First-principles data

1. ZnNiCr4Se8 [F-43m]: HSE06 theoretical band gap E_g 0.74 eV
2. BaCa2Cu2Al2 [R-3m]: r2SCAN theoretical band gap E_g 0.00 eV
3. Y2CoGa8 [P4/mmm]: r2SCAN theoretical band gap E_g 0.00 eV
4. LiB3O2N2 [P21/m]: HSE06 theoretical band gap E_g 4.12 eV
5. BiInSeS2 [Pnma]: HSE06 theoretical band gap E_g 2.19 eV
6. Ca2Mn9O13 [P-1]: HSE06 theoretical band gap E_g 0.00 eV
7. ZrPd2Ag [Pmmn]: r2SCAN theoretical band gap E_g 0.00 eV
8. CdAs2O6 [P-31m]: an optimally tuned hybrid with spin-orbit coupling theoretical band gap E_g 5.03 eV
9. InCuS2 [R-3m]: HSE06 theoretical band gap E_g 2.19 eV; vs observed: InCuS2 (chalcopyrite, I-42d): band gap 1.5 eV
10. Mg8Be8Sn16BiP31 [P1]: r²SCANh theoretical band gap E_g 1.72 eV
11. Ga4Al2AsSb5 [C2], biaxial ε_∥ = +1%, (001) plane: rSCAN theoretical band gap E_g 0.67 eV
12. NaSrCuF6 [P312]: HSE06 theoretical band gap E_g 4.34 eV
13. W3Ti [Ama2], using the W3Mo cell parameters: HISS+SOC theoretical band gap E_g 0.00 eV
14. ZrIrCu [Cmcm], (100) facet, film thickness 4.2 Å: HSE03 theoretical band gap E_g 0.00 eV
15. TaW4Cr4 [I4/mmm], +1% biaxial strain in the (001) plane: HSE06 theoretical band gap E_g 0.00 eV
16. CsAuC2 [P4/mmm], (110) facet, film thickness 16.7 Å: HSEsol theoretical band gap E_g 2.65 eV